- Y2IrTaO7 (space group Imma): r2SCAN meta-GGA electronic permittivity by r2SCAN 5.63
- BaSi7P10 (space group P1): r2SCAN meta-GGA electronic permittivity by r2SCAN 10.18